formula; symmetry; case; functional; cubic anharmonic force as a percentage of the harmonic force at classical thermal displacements; percentage contribution of four-phonon processes to the scattering of heat-carrying phonons; percentage contribution of tunneling to thermal conductivity
HoLiO2; #14; for T = 300 K; r²SCAN; 17; 4; 6
TiMg2Y3S8; #166; for T = 300 K; r²SCAN; 19; 6; 3
In2ZnTe3S; #1; for T = 300 K; r2SCAN+rVV10; 21; 12; 1
ZnAs2O4; #135; for T = 600 K; r²SCAN; 22; 28; 32